DFT (r2SCAN) run on As5GaIn6Sb2 (space group #160) finished: unit cell volume (hexagonal axes) = 1242 Å³, number of formula units Z = 3